Within HSE06+D3, BeSnSb2 (I-42d) is found to have a conventional cell volume (Z = 4) of 424.2 Å³.
C40 TaSi2 was studied in PBEsol, where its unit cell volume equals 129.3 Å³ and its number of atoms in the cell equals 9.
PtF4 (I41md) was studied in SCAN+rVV10, where its volume of the conventional unit cell equals 248.6 Å³ and its number of formula units Z equals 4.
Sn2PbSiO8 (Cmmm) was studied in r2SCAN, where its unit cell volume equals 272.6 Å³ and its number of atoms in the cell equals 24.
Within PET-OMAD-S (machine-learned potential), ZnGeO3 (R32) is found to have a volume of the unit cell (hexagonal axes, 30 atoms) of 294.9 Å³.
C14H8Se2 (P21/c) was studied in PET-OMAD-S+D3(BJ) (machine-learned potential), where its conventional cell volume (48 atoms) equals 522.3 Å³.
Within PET-OMAD-S (machine-learned potential), MoNiCuAl (Pmmm) is found to have a volume of the unit cell (4 atoms) of 51.28 Å³ and a volume per atom of 12.82 Å³.
Within r2SCAN, Zn(NO3)2 (Pa-3) is found to have a unit cell volume of 419.8 Å³ and a number of atoms in the cell of 36.
Mg2Sn2P3As (C2) was studied in SOGGA, where its cell volume V equals 403.7 Å³ and its number of formula units Z equals 2.
Within PET-OMat-S+D3(BJ) (machine-learned potential), H2S (P42nm) is found to have a volume of the conventional unit cell (Z = 2) of 82.76 Å³.
α-MgSO4 was studied in PET-OMAD-S (machine-learned potential), where its volume of the conventional unit cell equals 266.9 Å³ and its number of formula units Z equals 4.
ScInN2 (R-3m) was studied in WC, where its cell volume V (hexagonal axes, 12 atoms) equals 144.0 Å³.
ZrPtIn5 (P4/mmm) was studied in PBEsol, where its unit cell volume equals 152.1 Å³ and its number of atoms in the cell equals 7.
Within r2SCAN, LaAgCdSb2 (P3m1) is found to have a cell volume of 143.8 Å³, a number of formula units Z of 1 and a volume per atom of 28.76 Å³.
Al6SbAs5 (Cm) was studied in PET-MAD-S 1.6 (machine-learned potential), where its unit-cell volume equals 592.5 Å³ and its number of atoms in the cell equals 24.
Within PBEsol, MgLu2HfO6 (R-3) is found to have a volume of the unit cell (hexagonal axes, Z = 3) of 373.9 Å³ and a volume per atom of 12.46 Å³.
Within r²SCAN+rVV10, CaCd2Sb2 (P-3m1) is found to have a unit-cell volume of 142.1 Å³ and a number of atoms in the cell of 5.
FeIr7 (Fm-3m) was studied in r2SCAN, where its unit cell volume equals 449.0 Å³ and its number of formula units Z equals 4.
Within HSE06, VPt2 (Cmcm) is found to have a unit-cell volume of 173.6 Å³ and a number of atoms in the cell of 12.
Within r2SCAN, Sc2AlGaN4 (C2/m) is found to have a conventional cell volume of 161.5 Å³ and a number of atoms in the cell of 16.
Ta2AlC MAX phase (P63/mmc) was studied in HSE06, where its unit-cell volume (Z = 2) equals 113.8 Å³ and its volume per atom equals 14.23 Å³.
Within PBE, Ir2Be (I4/mmm) is found to have a unit cell volume of 72.96 Å³ and a number of formula units Z of 2.
Within HSE06, Cu2InBS4 (I-4) is found to have a unit cell volume (Z = 2) of 283.2 Å³.
MgZnO2 (P-4m2) was studied in PBE, where its cell volume V equals 49.08 Å³ and its number of atoms in the cell equals 4.